Computed values

Ag5SnZn2 (Immm) / r2SCAN meta-GGA / colour CIELAB (L*): 91 / colour CIELAB (a*): 0.00 / colour CIELAB (b*): 3 / colour CIELAB (C*): 3
HfPt6Sb (P4/mmm) / r2SCAN meta-GGA / colour CIELAB (L*): 80 / colour CIELAB (a*): -2 / colour CIELAB (b*): 0.00 / colour CIELAB (C*): 2
4H-BaRhO3 (P63/mmc) / r2SCAN meta-GGA / colour CIELAB (L*): 54 / colour CIELAB (a*): -3 / colour CIELAB (b*): 4 / colour CIELAB (C*): 5
Pd2CuBi (Fm-3m) / r2SCAN meta-GGA / colour CIELAB (L*): 73 / colour CIELAB (a*): -3 / colour CIELAB (b*): -11 / colour CIELAB (C*): 11
Ir2PdRh9 (P4/mmm) / r2SCAN meta-GGA / colour CIELAB (L*): 92 / colour CIELAB (a*): 0.00 / colour CIELAB (b*): 3 / colour CIELAB (C*): 3
MoNb12Sn3 (Pmmm) / r2SCAN meta-GGA / colour CIELAB (L*): 82 / colour CIELAB (a*): 2 / colour CIELAB (b*): 4 / colour CIELAB (C*): 4
AgPdY2 (P4/mmm) / r2SCAN meta-GGA / colour CIELAB (L*): 73 / colour CIELAB (a*): -1 / colour CIELAB (b*): 17 / colour CIELAB (C*): 17
As2C3Zr5 (R-3m) / r2SCAN meta-GGA / colour CIELAB (L*): 74 / colour CIELAB (a*): -3 / colour CIELAB (b*): 1 / colour CIELAB (C*): 3
LaPt3Ga2 (P6/mmm) / r2SCAN meta-GGA / colour CIELAB (L*): 79 / colour CIELAB (a*): -4 / colour CIELAB (b*): 8 / colour CIELAB (C*): 9
TaV2W2 (R-3m) / r2SCAN meta-GGA / colour CIELAB (L*): 81 / colour CIELAB (a*): 0.00 / colour CIELAB (b*): 4 / colour CIELAB (C*): 4
GaLa3Sn6 (Cmmm) / r2SCAN meta-GGA / colour CIELAB (L*): 80 / colour CIELAB (a*): 2 / colour CIELAB (b*): 1 / colour CIELAB (C*): 3
Ir2ZnZr3 (P4/mmm) / r2SCAN meta-GGA / colour CIELAB (L*): 79 / colour CIELAB (a*): 1 / colour CIELAB (b*): 12 / colour CIELAB (C*): 12
Ag5Al3 (P1) / r2SCAN meta-GGA / colour CIELAB (L*): 88 / colour CIELAB (a*): 0.00 / colour CIELAB (b*): 1 / colour CIELAB (C*): 1
ψ-Au3In2 / r2SCAN meta-GGA / colour CIELAB (L*): 87 / colour CIELAB (a*): 3 / colour CIELAB (b*): -2 / colour CIELAB (C*): 3
Au5Pd5Y2 (C2/m) / r2SCAN meta-GGA / colour CIELAB (L*): 77 / colour CIELAB (a*): 1 / colour CIELAB (b*): 1 / colour CIELAB (C*): 2
Ga4Ru2Y3 (C2/m) / r2SCAN meta-GGA / colour CIELAB (L*): 78 / colour CIELAB (a*): -1 / colour CIELAB (b*): 6 / colour CIELAB (C*): 6
La2Pt4Zn5 (Fmmm) / r2SCAN meta-GGA / colour CIELAB (L*): 75 / colour CIELAB (a*): 6 / colour CIELAB (b*): 1 / colour CIELAB (C*): 6
Ca3PdPt2 (Cmmm) / r2SCAN meta-GGA / colour CIELAB (L*): 86 / colour CIELAB (a*): 1 / colour CIELAB (b*): 10 / colour CIELAB (C*): 10
Au4BiIn (F-43m) / r2SCAN meta-GGA / colour CIELAB (L*): 76 / colour CIELAB (a*): 0.00 / colour CIELAB (b*): -15 / colour CIELAB (C*): 15
AgBi4Rh3Sr2 (P-4m2) / r2SCAN+rVV10 / colour CIELAB (L*): 72 / colour CIELAB (a*): 1 / colour CIELAB (b*): 18 / colour CIELAB (C*): 18
AsCuGeTi (P4/nmm) / r2SCAN meta-GGA / colour CIELAB (L*): 76 / colour CIELAB (a*): 0.00 / colour CIELAB (b*): -1 / colour CIELAB (C*): 1
TaVWMo (F-43m) / r2SCAN meta-GGA / colour CIELAB (L*): 81 / colour CIELAB (a*): 0.00 / colour CIELAB (b*): 0.00 / colour CIELAB (C*): 1
PtRh8 (I4/mmm) / r2SCAN meta-GGA / colour CIELAB (L*): 93 / colour CIELAB (a*): 0.00 / colour CIELAB (b*): 4 / colour CIELAB (C*): 4
In2LaMgZn (I-4m2) / r2SCAN meta-GGA / colour CIELAB (L*): 79 / colour CIELAB (a*): -1 / colour CIELAB (b*): 0.00 / colour CIELAB (C*): 1